Calculated properties

- HgMnTe3O12 (P2, No. 3): r²SCAN magnetic moment per formula unit 0.00 μB
- Sc2TeI4 (Im-3m): r2SCAN+rVV10 magnetic moment 0.00 μB/formula unit
- Ni4Cu2Ag (Amm2, No. 38): r²SCAN (remark: another spin order may be lower) magnetic moment per formula unit 2.55 μB
- BeSnSiO5 (P21/m, No. 11): r²SCAN total spin moment 0.00 μB/formula unit
- NiMo3Te3 (P21/m, No. 11): r2SCAN+rVV10 net magnetic moment 0.00 μB per formula unit
- ThZnAsN (P4/nmm, No. 129): r²SCAN magnetic moment 0.00 μB per formula unit
- MnFe2Al3 (P4/mmm, No. 123): r²SCAN magnetic moment per formula unit 3.60 μB
- Sc2PbC (P63/mmc, No. 194): r²SCAN magnetic moment 0.00 μB per formula unit